Simulation summary

LiAuF4 (C2/m, No. 12) / HSE06 hybrid DFT / unit cell volume (Z = 2): 161.8 Å³
Ga2SiS (I-42d, No. 122) / r2SCAN+rVV10 / unit cell volume (16 atoms): 340.8 Å³ / volume per atom: 21.30 Å³
SrCo2NbN3 (P21/c, No. 14) / r2SCAN meta-GGA / unit cell volume: 387.0 Å³ / number of atoms in the cell: 28 / volume per atom: 13.82 Å³
MgCd2Se3 (P3m1, No. 156) / WC / unit cell volume (6 atoms): 164.6 Å³
K2CoO3 (Cmce, No. 64) / r2SCAN+U / unit cell volume (Z = 8): 813.1 Å³
TaTiHf2Nb2Si4 (P2/m, No. 10) / HSE03 / unit cell volume (Z = 1): 162.6 Å³
Na4Ce2Br9 (P-3c1, No. 165) / r2SCAN+U / unit cell volume: 979.2 Å³ / number of formula units Z: 2
Li7Nb8O24 (P1, No. 1) / r2SCAN meta-GGA / unit cell volume (78 atoms): 851.0 Å³
PbTiCSe (P3m1, No. 156) / DFT-LDA / unit cell volume (Z = 1): 78.69 Å³
LiNb3O8 (P21/c, No. 14) / revPBE / unit cell volume: 586.6 Å³ / number of atoms in the cell: 48
MgAl8 (I4/mmm, No. 139) / r2SCAN+rVV10 / unit cell volume: 296.5 Å³ / number of formula units Z: 2
Y5Cu4Al (P4/mmm) / MACE-MPA-0 (machine-learned potential) / unit cell volume: 217.8 Å³ / number of formula units Z: 1
orthorhombic Sc2Mo3O12 / r2SCAN meta-GGA / unit cell volume (Z = 4): 1234 Å³ / volume per atom: 18.15 Å³
SrCe3S6 (P21/m, No. 11) / r2SCAN+rVV10 / unit cell volume (Z = 2): 516.2 Å³
PdPtF6 (R-3) / PET-OMat-S (machine-learned potential) / unit cell volume (hexagonal axes, Z = 3): 334.3 Å³ / volume per atom: 13.93 Å³
CrV2MoN4 (P-3m1, No. 164) / PET-OMAD-S (machine-learned potential) / unit cell volume: 68.68 Å³ / number of formula units Z: 1
zinc-blende HgTe / PET-OMat-S (machine-learned potential) / unit cell volume (8 atoms): 296.6 Å³
LuHfN (P3m1, No. 156) / r2SCAN meta-GGA / unit cell volume (6 atoms): 100.2 Å³ / volume per atom: 16.70 Å³
La5P4Se (Immm) / r2SCAN+rVV10 / unit cell volume: 554.2 Å³ / number of atoms in the cell: 20
K4NaBi2 (R-3m, No. 166) / r2SCAN+rVV10 / unit cell volume (hexagonal axes, Z = 6): 1685 Å³
Tl3HgBr5 (I4/mcm, No. 140) / r2SCAN+rVV10 / unit cell volume: 1138 Å³ / number of formula units Z: 4
SrAg2In5 (Immm) / PET-MAD-S 1.6 (machine-learned potential) / unit cell volume: 402.8 Å³ / number of formula units Z: 2
ordered CdTe0.25Se0.75 (P-43m, No. 215) / GGA-PBEsol / unit cell volume: 237.5 Å³ / number of atoms in the cell: 8
SnGe11Si2 (R3m) / r2SCAN meta-GGA / unit cell volume (hexagonal axes): 973.5 Å³ / number of formula units Z: 3